crystal, space group, case, method, result
FeSi-type ZrSb, -, -, DFT (r2SCAN), incompressibility 110 GPa
Hf8C4ON3, "R-3m, no. 166", -, DFT (r2SCAN), total DOS at the Fermi energy calculated with SOC 0.19 per eV per atom; E_coh with spin-orbit coupling 7.63 eV per atom
F-43m GaAs(110) on C2/m Sb2AsS2(20-1), -, -, r2SCAN+rVV10 with HSE06 band edges, valence band discontinuity ΔEv (positive if higher in GaAs) -0.941 eV; conduction band discontinuity ΔEc (positive if higher in GaAs) -0.242 eV
ordered Ge1.5Si1.5N4, "P-6, no. 174", -, optB88-vdW, calculated width of the largest electronic gap close to EF 3.249 eV; calculated highest occupied to lowest unoccupied eigenvalue gap 3.249 eV
K2NiF4-type Ba2RuO4, "I4/mmm, no. 139", -, hybrid DFT (HSE06), calculated bandgap Eg for a single spin orientation 1.07 eV
Ag2WS4, "P-42m, no. 111", -, r2SCAN+rVV10, Ag RMS displacement per axis at 298 K 0.182 angstrom; W RMS displacement per axis at 298 K 0.114 angstrom; S RMS displacement per axis at 298 K 0.146 angstrom
Ba6IrAg2Au, "P2_1/c, no. 14", -, DFT (r2SCAN), calculated energy band gap 0.00 eV
InGa3Al2N6, C222, -3% biaxial strain in the (001) plane, DFT-PBEsol, wavenumber of the lowest-lying optical phonon at the Brillouin zone centre (negative if imaginary) 147.4 cm^-1; average ε∞ 5.711; direction-averaged n(0) 2.390